First-principles data

Sr6N2Te3 [R-3c, rhombohedral]
functional: r2SCAN+rVV10
electron effective mass m*: 0.54 m₀

potassium hydrogen oxalate (KHC2O4) [P2_1/c, monoclinic]
functional: r2SCAN+rVV10
electron effective mass m*: 2.20 m₀

Sr5Sb3O [I4/mcm, tetragonal]
functional: r2SCAN+rVV10
electron effective mass m*: 1.10 m₀

C8H14ClGaN6S2 [P-1, triclinic]
functional: r2SCAN+rVV10
electron effective mass m*: 4.10 m₀

Sr4Sb6O19 [I23]
functional: r2SCAN
electron effective mass m*: 0.40 m₀

C14H4S12 [P-1, triclinic], -3% biaxial strain in the (001) plane, other dimensions held
functional: LDA
electron effective mass m*: 2.21 m₀

Rb2MgCdF6 [Fm-3m, cubic], -1% biaxial strain in the (001) plane
functional: PBEsol
electron effective mass m*: 0.51 m₀

Mg2CrN3 [Cmc2_1, orthorhombic]
functional: r2SCAN
electron effective mass m*: 1.80 m₀

CdHfGeO5 [C2/c, monoclinic]
functional: r2SCAN
electron effective mass m*: 0.39 m₀

CmTaO4 [C2/c, monoclinic]
functional: r2SCAN
electron effective mass m*: 2.30 m₀

Cs3Ca2PuO6 [C2/m, monoclinic]
functional: r2SCAN
electron effective mass m*: 9.80 m₀

K2CoCl4F2 [C2/m, monoclinic]
functional: r2SCAN+U
electron effective mass m*: 3.50 m₀

HfTcFeSb [F-43m, cubic]
functional: r2SCAN
electron effective mass m*: 2.40 m₀

Zr2ON2 [P1, triclinic]
functional: r2SCAN
electron effective mass m*: 0.72 m₀

scandium fluoride (ScF3) [Pm-3m, cubic]
functional: LDA
remark: doubtful
electron effective mass m*: 1.54 m₀

CdSrSc4O8 [P-31m, trigonal]
functional: SCAN+rVV10
electron effective mass m*: 0.52 m₀

Na2YScTe4 [P2/m, monoclinic]
functional: PBEsol
remark: doubtful
electron effective mass m*: 0.52 m₀

C8H2O3Br2 [P-1, triclinic]
functional: r2SCAN+rVV10
electron effective mass m*: 5.80 m₀

InBi3STe5 [Cm, monoclinic]
functional: r2SCAN
remark: doubtful
electron effective mass m*: 0.19 m₀

FeNb3(PO4)6 [R3, rhombohedral]
functional: r2SCAN+U
electron effective mass m*: 37.00 m₀

C8H32N4O16P4 [I-4], at 1 GPa
functional: optB86b-vdW
electron effective mass m*: 1.11 m₀

Cs2LiTlBr6 [Fm-3m, cubic]
functional: r2SCAN+rVV10
electron effective mass m*: 0.31 m₀

K2Y2PuS6 [C2/m, monoclinic]
functional: r2SCAN+rVV10
electron effective mass m*: 8.10 m₀

Hg3ZnCl8 [R-3m, rhombohedral]
functional: r2SCAN+rVV10
electron effective mass m*: 0.40 m₀